Calculated properties

## C3Ge4Si5 [P3m1], Bi-on-Ge substitution (site 1 of 4), 1 in every 12 substituted
HSEsol results
DOS within ~0.4 eV of E_F: 0.074 states/eV per atom

## AsGaInN [Cm]
GGA-PBEsol results
DOS within ~0.4 eV of E_F: 0.149 states/eV per atom